Computed values

CuGeAsS (R3m, rhombohedral), at 600 K; r²SCAN; phononic part of the thermal conductivity 6.3 W/(m·K); isotope-pure lattice thermal conductivity (LTC) 6.3 W/(m·K); polycrystalline lattice thermal conductivity (100 nm grain size) 3.6 W/(m·K); lattice thermal diffusivity αL 3.1 mm²/s; isochoric volumetric heat capacity 2.02 MJ/(m³ K); mode-heat-capacity-weighted average anharmonic linewidth as a percentage of frequency 3.5
Nd3WO6(BO3) (P63), at 600 K; r²SCAN; phononic part of the thermal conductivity 1.6 W/(m·K); isotope-pure lattice thermal conductivity (LTC) 1.7 W/(m·K); polycrystalline lattice thermal conductivity (100 nm grain size) 1.4 W/(m·K); lattice thermal diffusivity αL 0.56 mm²/s; isochoric volumetric heat capacity 2.88 MJ/(m³ K); mode-heat-capacity-weighted average anharmonic linewidth as a percentage of frequency 5.2
palladium titanium oxide (PdTiO₄) (Cmmm, orthorhombic), at 600 K; r²SCAN; phononic part of the thermal conductivity 8.3 W/(m·K); isotope-pure lattice thermal conductivity (LTC) 8.3 W/(m·K); polycrystalline lattice thermal conductivity (100 nm grain size) 6.8 W/(m·K); lattice thermal diffusivity αL 2.3 mm²/s; isochoric volumetric heat capacity 3.61 MJ/(m³ K); mode-heat-capacity-weighted average anharmonic linewidth as a percentage of frequency 6.0
strontium gallium sulfide (Sr₂Ga₂S₅) (Pbca, orthorhombic), at 300 K; r²SCAN; lattice thermal conductivity along the a axis 1.7 W/(m·K); lattice thermal conductivity along the b axis 1.3 W/(m·K); lattice thermal conductivity κl in the c direction 1.7 W/(m·K)